Computed values

r2SCAN+D3(BJ) run on orthorhombic Cs₂Sn₂Br₅Cl (space group Pmc2₁) (remark: doubtful: it includes the strain energy of another functional's geometry) finished: alloy formation enthalpy from the Pnma parent compounds CsSnBr₃ and CsSnCl₃ = 6.453 meV per atom